DFT results

- L12 Ir$_{3}$Zr: SevenNet-0 (machine-learned potential) unit cell volume (4 atoms) 63.37 Å³, volume per atom 15.84 Å³
- Bi$_{2}$Sb$_{2}$S$_{2}$Te$_{3}$Se (Cm, No. 8): SevenNet-0+D3(BJ) (machine-learned potential) unit cell volume 580.6 Å³, number of formula units Z 2
- Cu$_{3}$CaNa$_{2}$O$_{6}$ (C2/m, No. 12): DFT (r2SCAN) unit cell volume (Z = 2) 280.3 Å³
- Li7Ag5Sc4Sn4O20 (C2/m): r2SCAN+rVV10 unit cell volume 935.2 Å³, number of formula units Z 2
- YGa$_{7}$P$_{8}$ (P3m1, No. 156): MACE-MPA-0 (machine-learned potential) unit cell volume 353.3 Å³, number of formula units Z 1
- Au2ZnSiTe4 (I-42m): DFT-PBEsol unit cell volume 460.5 Å³, number of formula units Z 2
- Ni3C (R-3c): HSEsol unit cell volume (hexagonal axes) 222.1 Å³, number of formula units Z 6
- BiSBr (P2$_{1}$/m, No. 11): DFT (LDA) unit cell volume (Z = 2) 169.9 Å³
- GaInPAs (Cm, No. 8): PET-OMAD-S (machine-learned potential) unit cell volume 192.6 Å³, number of formula units Z 2
- Ir$_{4}$Cu$_{4}$Ba$_{7}$SbO$_{24}$ (P1, No. 1): r2SCAN+U unit cell volume (Z = 1) 536.4 Å³
- Ni$_{2}$LaSbAs (Cmcm, No. 63): DFT-PBEsol unit cell volume 366.8 Å³, number of formula units Z 4
- Ni$_{3}$Mn$_{2}$CrP$_{3}$ (Amm2, No. 38): DFT-PBEsol unit cell volume 198.8 Å³, number of atoms in the cell 18
- BiSm$_{3}$N (Pm$\bar{3}$m, No. 221): DFT (r2SCAN) unit cell volume (5 atoms) 120.5 Å³
- TaNbN2 (Amm2): hybrid DFT (HSE06) unit cell volume 251.4 Å³, number of formula units Z 6
- In$_{3}$Ag$_{3}$Y$_{2}$Gd (Amm2, No. 38): PET-OMat-S (machine-learned potential) unit cell volume (Z = 2) 428.8 Å³
- ZrRu5Si4 (P4/mmm): DFT-PBEsol unit cell volume 132.1 Å³, number of atoms in the cell 10, volume per atom 13.21 Å³